At the PET-MAD, harmonic, on a structure that the potential relaxed and DFT didn't level, ZrSi₆ (Cmcm) shows a ratio of the lowest phonon gap's upper edge to its lower (1 if there is no gap) by a learned potential of 1, a zero-point energy by a learned potential of 55.2 meV per atom and a vibrational entropy at 298 K by a learned potential of 153.3 J/(mol K). At the PET-MAD, harmonic, on a structure that the potential relaxed and DFT didn't level, GaB (Im3̄) shows a ratio of the lowest phonon gap's upper edge to its lower (1 if there is no gap) by a learned potential of 1.24, a zero-point energy by a learned potential of 76.4 meV per atom and a vibrational entropy at 298 K by a learned potential of 45.4 J/(mol K). According to PET-OMat, harmonic, on a structure that the potential relaxed and DFT didn't, Ni₄MoP (P2₁/m) has a ratio of the lowest phonon gap's upper edge to its lower (1 if there is no gap) by a learned potential of 1.13, a zero-point energy by a learned potential of 40.0 meV per atom and a vibrational entropy at 298 K by a learned potential of 163.8 J/(mol K). According to a learned potential, harmonic, on a structure that the potential relaxed and DFT didn't, Ti₃Ba₃O₈ (P4/mmm) has a ratio of the lowest phonon gap's upper edge to its lower (1 if there is no gap) by a learned potential of 1, a zero-point energy by a learned potential of 56.0 meV per atom and a vibrational entropy at 298 K by a learned potential of 304 J/(mol K). According to PET-MAD, harmonic, on a structure that the potential relaxed and DFT didn't, Zn2O(CN2) (Pmn21) has a ratio of the lowest phonon gap's upper edge to its lower (1 if there is no gap) by a learned potential of 1.13, a zero-point energy by a learned potential of 89.2 meV per atom and a vibrational entropy at 298 K by a learned potential of 116.4 J/(mol K). At the a learned potential, harmonic, on a structure that the potential relaxed and DFT didn't level, pentatitanium trisilicide (Ti₅Si₃) (P6₃/mcm) shows a ratio of the lowest phonon gap's upper edge to its lower (1 if there is no gap) by a learned potential of 1, a zero-point energy by a learned potential of 49.8 meV per atom and a vibrational entropy at 298 K by a learned potential of 176.0 J/(mol K). Experimentally, it has a standard entropy of 217 J/(mol K) (298.15 K). According to a learned potential, harmonic, on a structure that the potential relaxed and DFT didn't, CuSr₂O₂Cl (R3̄m) has a ratio of the lowest phonon gap's upper edge to its lower (1 if there is no gap) by a learned potential of 1.35, a zero-point energy by a learned potential of 43.6 meV per atom and a vibrational entropy at 298 K by a learned potential of 180.0 J/(mol K). According to a learned potential, harmonic, on a structure that the potential relaxed and DFT didn't, ZnMgO₂ (Pna2₁) has a ratio of the lowest phonon gap's upper edge to its lower (1 if there is no gap) by a learned potential of 1.11, a zero-point energy by a learned potential of 69.4 meV per atom and a vibrational entropy at 298 K by a learned potential of 70.4 J/(mol K).